At the AM05 level, ZnCdAsI in No. 160 shows a unit cell volume (hexagonal axes) of 379.9 Å³, a number of formula units Z of 3 and a volume per atom of 31.66 Å³.
According to HSE06, HgNa₂Cs₂Sb₂ in No. 166 has a volume of the unit cell (hexagonal axes) of 960.2 Å³ and a number of atoms in the cell of 21.
At the MEAM (force field) level, PdCo in No. 187 shows a unit cell volume (2 atoms) of 26.32 Å³.
At the r2SCAN level, Sn₃CuHf₅ in No. 193 shows a unit-cell volume of 366.5 Å³ and a number of atoms in the cell of 18.